Calculated properties

When a Zr atom occupying a Sc lattice site in calcium scandium oxide (CaSc2O4) (space group Fd-3m) is calculated with DD-RSH-CAM (remark: further charges may be stable), the transition level above valence band (+1/0) is 6.54 eV and the transition level below conduction band (+1/0) is 0.85 eV. We ran DD-RSH-CAM on a Si atom occupying a Ga lattice site in barium gallium tin hydride (BaGaSnH) (space group P3m1) and found that its transition level above valence band (+1/0) is 0.82 eV and its transition level below conduction band (+1/0) is 0.00 eV. When a Tm atom occupying a Sc lattice site in ordered Sc0.125Al0.875N (space group Cm) is calculated with r2SCAN with HSE06 band edges (remark: 4f levels left out), the transition level above valence band (+1/0) is 0.73 eV and the transition level below conduction band (+1/0) is 4.62 eV. We ran hybrid DFT (HSE06) on an interstitial Li atom in scandium carbide (Sc4C3) (space group I-43d) and found that its transition level above valence band (+1/0) is 1.01 eV and its transition level below conduction band (+1/0) is 0.00 eV. When a Pr atom occupying a Tb lattice site in TbSF (space group P4/nmm) is calculated with r2SCAN with HSE06 band edges (remark: 4f levels left out), the transition level above valence band (+1/0) is 0.05 eV and the transition level below conduction band (+1/0) is 2.13 eV. We ran DD-RSH-CAM on an As monovacancy in zinc-blende InAs and found that its transition level above valence band (+1/0) is 0.47 eV and its transition level below conduction band (+1/0) is 0.00 eV. We ran r2SCAN with HSE06 band edges on a Zn-on-S antisite in zinc sulfide (ZnS) (space group P3m1) (Wyckoff position 1b at (1/3, 2/3, 0.84)) and found that its transition level above valence band (+2/+1) is 1.70 eV, its transition level below conduction band (+2/+1) is 1.68 eV, its transition level above valence band (+1/0) is 1.91 eV, its transition level below conduction band (+1/0) is 1.47 eV, its transition level above valence band (0/-1) is 2.83 eV and its transition level below conduction band (0/-1) is 0.56 eV. We ran hybrid DFT (HSE06) on a F atom occupying a Se lattice site in copper magnesium gallium selenide (CuMg2GaSe4) (space group I-42m) and found that its transition level above valence band (+1/0) is 1.60 eV, its transition level below conduction band (+1/0) is 0.62 eV, its transition level above valence band (0/-1) is 1.65 eV and its transition level below conduction band (0/-1) is 0.56 eV. When Nb on Zr's site in La4Zr3O12 (space group P1) (site 1a at 0.72 0.41 0.88) is calculated with hybrid DFT (HSE06), the transition level above valence band (-2/-3) is 5.13 eV. When a N atom occupying an O lattice site in CsTaB2O6 (space group Pmn21) (2a position with (x, y, z) = (0, 0.48, 0.74)) is calculated with DD-RSH-CAM, the transition level above valence band (+1/0) is 1.75 eV, the transition level below conduction band (+1/0) is 5.27 eV, the transition level above valence band (0/-1) is 3.91 eV and the transition level below conduction band (0/-1) is 3.11 eV. When a S atom occupying a F lattice site in matlockite-type SrClF is calculated with r2SCAN with HSE06 band edges, the transition level above valence band (+3/+2) is 0.61 eV, the transition level below conduction band (+3/+2) is 6.76 eV, the transition level above valence band (+2/+1) is 1.27 eV, the transition level below conduction band (+2/+1) is 6.10 eV, the transition level above valence band (+1/0) is 2.48 eV and the transition level below conduction band (+1/0) is 4.89 eV. When Se vacancy in Ba3Bi2Se6 (space group C2/m) (site 4i at 0.19 0 0.25) is calculated with r2SCAN+rVV10 with HSE06 band edges (remark: further charges may be stable), the transition level above valence band (+2/+1) is 1.23 eV, the transition level below conduction band (+2/+1) is 0.01 eV, the transition level above valence band (+1/0) is 1.23 eV and the transition level below conduction band (+1/0) is 0.00 eV. When As vacancy in LiAsSe2 (space group Cc) is calculated with r2SCAN with HSE06 band edges, the transition level above valence band (+1/-1) is 0.59 eV and the transition level below conduction band (+1/-1) is 0.69 eV. We ran r2SCAN+rVV10 with HSE06 band edges on a Na self-interstitial in sodium dysprosium selenide (NaDySe2) (space group R-3m) (remark: 4f levels left out) and found that its transition level above valence band (+1/0) is 2.58 eV and its transition level below conduction band (+1/0) is 0.04 eV. We ran hybrid DFT (HSE06) on a N atom occupying an O lattice site in lutetium tin oxide (Lu2Sn2O7) (space group Fd-3m) (48f site, fractional coordinates 0.41, 0.12, 0.12) (remark: further charges may be stable) and found that its transition level above valence band (+2/0) is 1.33 eV, its transition level below conduction band (+2/0) is 3.08 eV, its transition level above valence band (0/-1) is 1.90 eV and its transition level below conduction band (0/-1) is 2.52 eV. When N on Al's site in Ga3AlN4 (space group Pm) is calculated with r2SCAN with HSE06 band edges, the transition level above valence band (+2/+1) is 0.63 eV, the transition level below conduction band (+2/+1) is 3.08 eV, the transition level above valence band (+1/0) is 1.98 eV, the transition level below conduction band (+1/0) is 1.73 eV, the transition level above valence band (0/-1) is 2.15 eV and the transition level below conduction band (0/-1) is 1.57 eV.